Simulation summary

We ran PET-OMAD-S (machine-learned potential) on InBr (Cmcm) and found that its lowest Γ-point phonon frequency excluding acoustic modes (imaginary reported as negative) is 21.94 1/cm, its directionally averaged linear coefficient of thermal expansion (CTE) at 300 K is 45.03 10⁻⁶/K, its Grüneisen constant γ at 300 K is 2.115, its isobaric heat capacity at 300 K is 53.70 J/(mol K) and its standard entropy at 298.15 K is 113.96 J/(mol K). Experiment gives it a heat capacity of 51 J/(mol K) (298 K) and a standard entropy of 113 J/(mol K) (298 K).
We ran PBEsol on PtCuAl₂ (P6̄m2) and found that its lowest Γ-point phonon frequency excluding acoustic modes (imaginary reported as negative) is 82.55 1/cm, its directionally averaged linear coefficient of thermal expansion (CTE) at 300 K is 14.05 10⁻⁶/K, its CTE perpendicular to c at 300 K is 19.04 10⁻⁶/K, its αc at 300 K is 4.070 10⁻⁶/K, its Grüneisen constant γ at 300 K is 2.251 and its isobaric heat capacity at 300 K is 95.64 J/(mol K).
We ran PET-OMAD-S (machine-learned potential) on HfAg₂In (Fm3̄m) and found that its lowest Γ-point phonon frequency excluding acoustic modes (imaginary reported as negative) is 110.7 1/cm, its directionally averaged linear coefficient of thermal expansion (CTE) at 300 K is 15.30 10⁻⁶/K, its Grüneisen constant γ at 300 K is 2.374, its isobaric heat capacity at 300 K is 100.64 J/(mol K) and its standard entropy at 298.15 K is 179.32 J/(mol K).
We ran PBEsol on geikielite (MgTiO3) (R-3) and found that its lowest Γ-point phonon frequency excluding acoustic modes (imaginary reported as negative) is 223.6 1/cm, its directionally averaged linear coefficient of thermal expansion (CTE) at 300 K is 8.050 10⁻⁶/K, its Grüneisen constant γ at 300 K is 1.389, its isobaric heat capacity at 300 K is 92.90 J/(mol K) and its standard entropy at 298.15 K is 75.10 J/(mol K). As measured, MgTiO3 (R-3) has a linear thermal expansion coefficient of 9.2 10⁻⁶/K (313 to 673 K, commercial dielectric ceramic grade), a heat capacity of 91.19 J/(mol K) (298 K) and a standard entropy of 74.52 J/(mol K) (298 K).